Task: estimate the r2SCAN result for LuRu2Si2 (I4/mmm).
Answer: mean Bader charge (Lu) 1.78 e, mean Bader charge (Ru) -1.20 e and mean Bader charge (Si) 0.31 e

Q: What does PBEsol give for Ni$_{2}$PdB (Cmcm)?
A: The volume is 10.1 Å³/atom.

Q: What does r²SCAN with HSE06 band edges give for a Gd dopant on a Cu site in wurtz-stannite MgCu$_{2}$SiSe$_{4}$ (remark: 4f levels left out)?
A: The transition level above valence band (0/-2) is 1.89 eV and the transition level below conduction band (0/-2) is 0.21 eV.

Q: What does PBEsol+SOC give for TiPdNiAl (F-43m)?
A: The density of states within about 0.4 eV of the Fermi level is 0.782 states/eV per atom.

Task: estimate the r2SCAN result for the (001) surface plane of CoCu$_{2}$Sr$_{2}$O$_{2}$S$_{2}$ (I4/mmm) (terminated by half a plane of Cu, with S beneath, from the bulk band edges).
Answer: surface ionization energy 5.07 eV

Task: estimate the r2SCAN result for GaCdPS (R3m) (remark: signs depend on the cell's orientation).
Answer: piezoelectric strain coefficient (d15) -2.1 pC/N, piezoelectric strain coefficient (d22) -0.3 pC/N, piezoelectric strain coefficient (d31) -0.9 pC/N and piezoelectric strain coefficient (d33) 1.6 pC/N

Task: estimate the r2SCAN result for Au$_{2}$PtSc$_{5}$ (Pbam).
Answer: states at Fermi level with spin-orbit coupling 0.77 per eV per atom

Q: What does r²SCAN+rVV10 give for Y$_{6}$GeTe$_{3}$S$_{2}$ (C2/m)?
A: The bulk modulus is 76 GPa.

Task: estimate the r²SCAN+U result for CrLiNa$_{3}$SbO$_{6}$ (C2).
Answer: energy above hull 0.0 meV/atom, density 4.48 g/cm³ and formation energy with spin-orbit coupling -2.089 eV/atom

Task: estimate the r2SCAN result for Nb$_{2}$Mg$_{3}$O$_{8}$ (C2/m) (-4.5% uniaxial strain along [001]).
Answer: lowest optical phonon at the zone centre (negative if imaginary) 124.2 cm⁻¹

Task: estimate the r2SCAN result for Mg$_{5}$SrP$_{4}$ (P-3m1) (at 300 K).
Answer: lattice thermal conductivity 2.4 W/(m K), isotopically pure lattice thermal conductivity 2.4 W/(m K), lattice thermal conductivity in 100 nm grains 1.9 W/(m K), lattice thermal diffusivity 1.4 mm²/s, isochoric heat capacity 1.75 MJ/(m³ K) and heat capacity weighted anharmonic linewidth percent of frequency 3.3

Q: What does r2SCAN give for In$_{5}$CuS$_{8}$ (C2)?
A: The electrons per atom (filled shells, Cu 3d) is 9.7, the band centre from the valence band top (filled shells, Cu 3d) is -1.16 eV, the electrons per atom (filled shells, In 5s) is 1.0, the band centre from the valence band top (filled shells, In 5s) is -6.99 eV, the electrons per atom (filled shells, In 5p) is 1.5 and the electrons per atom (filled shells, S 3p) is 4.7.